DyNiGa4 (Cmcm) was studied in anisotropic Eliashberg theory in r²SCAN, where its anisotropic Migdal–Eliashberg critical temperature T_c (r²SCAN, SOC-corrected where applicable) equals 0.4 K.